compound  space group  method  result
VLi<sub>2</sub>O<sub>2</sub>F  No. 194  r²SCAN+U  unit cell volume (12 atoms) 97.44 Å³; volume per atom 8.120 Å³
C3H7Br2NO2Pb  P21/c  r²SCAN+rVV10  unit cell volume (64 atoms) 802.6 Å³; volume per atom 12.54 Å³